First-principles data

formula  symmetry  functional  remark  result
Sc2ZrTiCo4  P4/mmm  r2SCAN+rVV10  doubtful  cell volume (8 atoms) 120.1 Å³
orthorhombic HfLaO  Pmma  r2SCAN+rVV10  -  cell volume 1459 Å³; number of formula units Z 26